Computed values

When Li2Be4SiP2 in I4/mmm is calculated with HSE06, the calculated direct band gap is 0.80 eV.
We ran r²SCAN+rVV10 on KUTaS6 in P312, #149 and found that its calculated direct band gap is 1.20 eV and its calculated E_g^SOC is 0.90 eV.